{"formula": "hexagonal Ni₂Ge", "sg": "P6₃/mmc, #194", "case": "(0001) in-plane biaxial strain of +2%", "xc": "DFT-LDA", "softest optical mode frequency at q = 0 (negative if unstable) [cm^-1]": 78.44}
{"formula": "trigonal KPbSbBr₆", "sg": "P3̄1c, #163", "xc": "r2SCAN meta-GGA", "r2SCAN gap without SOC [eV]": 3.03}
{"formula": "rhombohedral CaAl₂As₂O₇", "sg": "R3̄c, #167", "case": "(112̄6) surface", "xc": "r2SCAN meta-GGA", "specific surface energy [J/m²]": 0.73}
{"formula": "tetragonal Pd₃Te", "sg": "I4̄, #82", "xc": "r2SCAN meta-GGA", "mean Bader charge on palladium atoms [e]": -0.11, "mean Bader charge on tellurium atoms [e]": 0.33}